Simulation summary

With r²SCAN, we obtain for Mg3Rh4Ga (R-3m) an interband ε$_{2}$ averaged over 800–2500 nm of 18.
With r²SCAN, we obtain for Nb$_{4}$AlSb$_{2}$ (I4/mcm, tetragonal) an interband ε$_{2}$ averaged over 800–2500 nm of 30.